Computed values

1. orthorhombic silicon diselenide: r²SCAN and r²SCAN+rVV10 ω<sub>LO</sub>,max 475 cm-1
2. beta-silver molybdate: DFT (r2SCAN) ω<sub>LO</sub>,max 861 cm-1
3. Na<sub>2</sub>CrCl<sub>4</sub> (space group P2<sub>1</sub>/c): r²SCAN+U and HSE06 ω<sub>LO</sub>,max 338 cm-1
4. Zn<sub>3</sub>FeInO<sub>6</sub> (space group R3m): r²SCAN+U and HSE06 ω<sub>LO</sub>,max 659 cm-1
5. silver metaborate (space group C2/m): DFT (r2SCAN) ω<sub>LO</sub>,max 1154 cm-1
6. CuAlTeS (space group Cc): DFT (r2SCAN) ω<sub>LO</sub>,max 450 cm-1
7. cobalt pyrophosphate (space group P2<sub>1</sub>/c): r²SCAN+U and HSE06 ω<sub>LO</sub>,max 1232 cm-1
8. pyrite-type platinum diphosphide: DFT (r2SCAN) ω<sub>LO</sub>,max 384 cm-1
9. SrV3(BO3)4 (space group P1): PBEsol+U ω<sub>LO</sub>,max 1357 cm-1
10. BaCu2(PO4)2 (space group P-1): r²SCAN and HSE06 ω<sub>LO</sub>,max 1181 cm-1
11. Y<sub>4</sub>MnOSe<sub>6</sub> (space group P6<sub>3</sub>mc): r²SCAN and PBEsol+U ω<sub>LO</sub>,max 424 cm-1
12. BaSbAsO<sub>6</sub> (space group P312): DFT (r2SCAN) ω<sub>LO</sub>,max 721 cm-1
13. NaBa3TaO6 (space group R-3c): DFT (r2SCAN) ω<sub>LO</sub>,max 602 cm-1
14. calcium nitride (space group C2/m): DFT (r2SCAN) ω<sub>LO</sub>,max 578 cm-1
15. Al2CO (space group I-42d): DFT (r2SCAN) ω<sub>LO</sub>,max 944 cm-1
16. BaPb<sub>2</sub>IF<sub>5</sub> (space group P4/nmm): DFT (r2SCAN) ω<sub>LO</sub>,max 373 cm-1
17. Ba2GaAsO (space group P21/m): r²SCAN and r²SCAN+rVV10 ω<sub>LO</sub>,max 537 cm-1
18. RbVP<sub>2</sub>S<sub>7</sub> (space group C2): r²SCAN+rVV10 and HSE06 ω<sub>LO</sub>,max 632 cm-1
19. LaSb3O9 (space group Cmcm): DFT (r2SCAN) ω<sub>LO</sub>,max 859 cm-1
20. NiCoCr4S8 (space group F-43m): r²SCAN+U and HSE06 ω<sub>LO</sub>,max 398 cm-1
21. Na<sub>3</sub>P<sub>3</sub>O<sub>6</sub>N<sub>3</sub>H<sub>3</sub>·H<sub>2</sub>O (space group C2): DFT (r2SCAN) ω<sub>LO</sub>,max 3434 cm-1
22. HfZrSeS5 (space group Pm): r²SCAN and r²SCAN+rVV10 ω<sub>LO</sub>,max 531 cm-1
23. InZr<sub>2</sub>(PO<sub>4</sub>)<sub>3</sub> (space group R-3c): DFT (r2SCAN) ω<sub>LO</sub>,max 1219 cm-1
24. Y<sub>2</sub>GeMoO<sub>8</sub> (space group I-4): DFT (r2SCAN) ω<sub>LO</sub>,max 885 cm-1